DFT results

Formula	Symmetry	System	Method	Remark	Result
InAl6As3Sb4	R3m	on the lattice of InGa6As3Sb4	r2SCAN	-	average distance from each atom to its closest neighbor 2.565 Å; avg. NN distance at the Al site (4 neighbors) 2.590 Å
Sc2HfN	No. 71	-	WC	-	density of states within about 0.2 eV of the Fermi energy 0.832 states/eV per atom; mean carrier speed at the Fermi energy 2.750 10⁵ m/s
ordered Sr0.5Ca1.5Sn	No. 26	n-type carriers	r2SCAN with spin–orbit coupling	The undoped crystal's own electrons and holes change the coefficient by 10 μV/K or more up to 10¹⁸ per cm³ at 600 K and up to 10¹⁹ at 900 K, and the second set's often at heavier doping and lower temperature too. Those values hang on the gap, and on giving electrons and holes the same relaxation time. r2SCAN usually makes a gap too narrow. HSE06 gives these bands a gap of 0.57 eV	Seebeck coefficient at 600 K and a carrier concentration of 1e+18 cm⁻³ -440 μV/K; Seebeck coefficient at 600 K and a carrier concentration of 1e+19 cm⁻³ -337 μV/K; Seebeck coefficient at 600 K and a carrier concentration of 1e+20 cm⁻³ -186 μV/K; Seebeck coefficient at 600 K and a carrier concentration of 1e+21 cm⁻³ -84 μV/K
MoCoRh5In	No. 47	-	r2SCAN	-	lowest optical phonon frequency at Γ (imaginary shown as negative) 95.51 1/cm